* CaIn2Sb2 [P63/mmc]: r2SCAN+rVV10 calcium electric field gradient (Vzz) 0.53 ×10²¹ V/m², Ca quadrupolar asymmetry parameter ηQ 0.00, Ca quadrupolar coupling constant CQ (absolute value) 0.523 MHz, highest zero-field quadrupole resonance frequency of the Ca nuclei 0.112 MHz, indium electric field gradient (Vzz) -8.85 ×10²¹ V/m², In quadrupolar asymmetry parameter ηQ 0.00
* Mo2GaC(0001)/Ga2AsP(112) [zincblende (110)] interface: r2SCAN+rVV10 shortest interfacial contact distance 2.39 Å, interfacial dipole 0.507 eV
* CuGaSiSe4 [I-4], at 300 K: r²SCAN κ_lat 7.2 W/(m K), phonon thermal conductivity of the isotopically pure crystal 7.3 W/(m K), phonon thermal conductivity for a grain size of 100 nm 3.3 W/(m K), phonon thermal diffusivity 4.4 mm²/s, constant-volume heat capacity 1.64 MJ/(m³ K), anharmonic phonon line width in % of frequency (heat-capacity-weighted average) 1.4
* AlCd3Pd4 [No. 139]: PBEsol bulk modulus B 144 GPa
* HfMg [No. 164]: r²SCAN ρλ figure of merit along the worst transport axis 39.8 ×10⁻¹⁶ Ω m²
* F5MoSr [No. 15]: r2SCAN+U hole effective mass along b 35 m₀, effective hole mass parallel to a 42 m₀
* AuO4P [No. 15], free holes: HSE06 + spin-orbit coupling thermopower at 600 K for a doping level of 1e+18 cm⁻³ 813 uV/K, thermopower at 600 K for a doping level of 1e+19 cm⁻³ 615 uV/K, thermopower at 600 K for a doping level of 1e+20 cm⁻³ 416 uV/K, thermopower at 600 K for a doping level of 1e+21 cm⁻³ 216 uV/K
* TiPdGe [P-62m], +1% uniaxial strain along [11-20], other dimensions held: PBEsol DOS within ~0.2 eV of EF 0.544 states/eV per atom, E_strained − E_unstrained 1.147 meV atom⁻¹, tension-positive uniaxial stress 2.480 GPa
* Zr4N5 [I4/m]: r²SCAN real dielectric function ε1(633 nm) 6.0, imaginary relative permittivity (2nk) at 633 nm 1.7
* Cu6InGe [Pmm2]: r²SCAN optical reflectivity R at 450 nm 58 %, optical reflectivity R at 550 nm 49 %, optical reflectivity R at 633 nm 59 %, optical reflectivity R at 650 nm 65 %
* C3IN [No. 11]: HSE06+D3 theoretical band-gap energy 4.36 eV
* Ga4Pd2Pt2Sr3 [No. 164]: r²SCAN DOS at EF with SOC 0.51 per eV per atom
* Mo2W [No. 2]: HSE06 mean atomic volume 15.5 Å3/atom
* FeSi-type GeRu, +1% uniaxial strain along [110], other dimensions held: SevenNet-0 (machine-learned potential) lowest Γ-point phonon frequency excluding acoustic modes (imaginary reported as negative) 67.13 cm-1
* Cu4HfPt [No. 216]: SevenNet-l3i5 (machine-learned potential) lowest Γ-point phonon frequency excluding acoustic modes (imaginary reported as negative) 46.87 cm-1
* ordered YSe0.25S0.75 [No. 221]: r²SCAN small-sphere absorption in water over the 400–700 nm range 66 μm²/μm³, small-sphere absorption in water over the 700–1350 nm range 2.4 μm²/μm³